Calculated properties

Q: What does LDA give for rhombohedral Al₂NP in #166?
A: The volume of the unit cell (hexagonal axes, 12 atoms) is 138.8 Å³.